At the BLYP level, the (010) surface of ZrMo2N3 [Cmc21] (22.5 Å film) shows a work function of 3.28 eV.